[r2SCAN (Freysoldt)] isolated Sn impurity in polar HfO2 at Δμ(O) = −2 eV (remark: Fermi level 2 eV below the conduction edge): energy cost of forming the defect = 0.489 eV